Simulation summary

Crystal; Space group; Case; Theory; Remark; Result
tetragonal Mo2N(100) on top of cubic ZnS(110); -; -; r²SCAN+rVV10; -; "shortest film–substrate distance 2.35 Å; interfacial dipole -0.530 eV"
CaPdGa; Pbcm; -; r2SCAN; -; "real part of the dielectric function at 633 nm -8.9; Im(ε) at 633 nm 18"
Ta2NiP; Amm2; -; r2SCAN; metallic, and in good metals electrons carry most of the heat; "B/G 2.16; speed of longitudinal sound waves 5.51 km/s; transverse sound velocity 2.95 km/s; average sound speed v_avg 3.29 km/s; Debye temperature θD 404 K; minimum lattice thermal conductivity 1.1 W/mK"
La4Co5Ru; C2/m; -; r2SCAN; -; "ρ 7.80 g/cm3; energy above the lowest-energy combination of other phases 53 meV per atom; cohesion energy 4.64 eV/atom; DOS at EF 0.61 per eV per atom"
Ba2Pt2Zn; Fdd2; -; r2SCAN; -; "Drude plasma energy ħΩ_p 2.36 eV; rms electron group velocity at EF 3.61 ×10⁵ m/s; electrical resistivity times electron MFP 34.0 ×10⁻¹⁶ Ω m²; lowest plasma frequency ωp 2.03 eV; largest principal value of ωp 2.74 eV; electrical resistivity times electron mean free path (ρ·λ) for transport along the best axis 26.1 ×10⁻¹⁶ Ω m²"
SrSc2S4; Cmcm; -; r2SCAN; -; B0 75 GPa
ZrCu3Si2; C2/m; -; r2SCAN; -; B0 151 GPa
Zr20Sn13; P2/m; 119Sn Mössbauer spectrum; r2SCAN; -; mean isomer shift δ with respect to CaSnO3 or SnO2 1.70 mm/s